1. (H3O)AsF6 [P-1]: r²SCAN+rVV10 quadrupole coupling size (O) 9.77 MHz, highest NQR line (O) 2.93 MHz
2. KAs4O6(N3) [P6/mmm]: r2SCAN quadrupole coupling size (As) 196 MHz, highest NQR line (As) 98.1 MHz, field gradient Vzz (O) 10.4 ×10²¹ V/m², field gradient's asymmetry (O) 0.94, quadrupole coupling size (O) 6.44 MHz, highest NQR line (O) 1.72 MHz
3. Ba2CuAgAu6 [C2/m]: r2SCAN quadrupole coupling size (Cu) 22.1 MHz, highest NQR line (Cu) 12.0 MHz, field gradient Vzz (Ag) -13.7 ×10²¹ V/m², field gradient's asymmetry (Ag) 0.37
4. CsAuThTe3 [Cmcm]: r²SCAN+rVV10 quadrupole coupling size (Th) 643 MHz, highest NQR line (Th) 187 MHz
5. TiGe2F8 [C2/m]: r²SCAN+U+rVV10 quadrupole coupling size (Ge) 95.7 MHz, highest NQR line (Ge) 15.9 MHz
6. Au14SbAs [Amm2]: r2SCAN quadrupole coupling size (As) 43.4 MHz, highest NQR line (As) 22.0 MHz
7. Ac2PH2Cl [P-3m1]: r2SCAN quadrupole coupling size (H) 0.020 MHz, highest NQR line (H) 0.015 MHz, field gradient Vzz (Cl) 1.37 ×10²¹ V/m², field gradient's asymmetry (Cl) 0.00, quadrupole coupling size (Cl) 2.71 MHz, highest NQR line (Cl) 1.36 MHz
8. CoAl4B2O10 [P21/c]: r²SCAN+U quadrupole coupling size (B) 0.416 MHz, highest NQR line (B) 0.229 MHz
9. Ta2PtGa3 [P63/mmc]: r2SCAN quadrupole coupling size (Ga) 16.8 MHz, highest NQR line (Ga) 9.44 MHz
10. Sc2Hf3ZrN6 [C2/m]: r2SCAN quadrupole coupling size (Zr) 1.28 MHz, highest NQR line (Zr) 0.340 MHz
11. CsPt(HF2)F4 [C2]: r2SCAN quadrupole coupling size (H) 0.055 MHz, highest NQR line (H) 0.043 MHz
12. ZrMnCoP2 [I-4m2]: r2SCAN quadrupole coupling size (Mn) 2.82 MHz, highest NQR line (Mn) 0.846 MHz, field gradient Vzz (Co) 0.58 ×10²¹ V/m², field gradient's asymmetry (Co) 0.00, quadrupole coupling size (Co) 5.92 MHz, highest NQR line (Co) 1.27 MHz
13. Ca2ZrPd9 [P4/mmm]: r2SCAN quadrupole coupling size (Zr) 0.469 MHz, highest NQR line (Zr) 0.141 MHz
14. BaMg2Pd2Ga2 [R-3m]: r2SCAN quadrupole coupling size (Mg) 6.07 MHz, highest NQR line (Mg) 1.82 MHz, field gradient Vzz (Ga) 4.33 ×10²¹ V/m², field gradient's asymmetry (Ga) 0.00, quadrupole coupling size (Ga) 17.9 MHz, highest NQR line (Ga) 8.95 MHz
15. TaCoNi14 [Amm2]: r2SCAN quadrupole coupling size (Co) 14.5 MHz, highest NQR line (Co) 3.09 MHz
16. BaSr2Ti2O7 [I4/mmm]: r2SCAN quadrupole coupling size (Sr) 36.7 MHz, highest NQR line (Sr) 6.11 MHz, field gradient Vzz (Ti) -0.58 ×10²¹ V/m², field gradient's asymmetry (Ti) 0.00, quadrupole coupling size (Ti) 3.44 MHz, highest NQR line (Ti) 0.736 MHz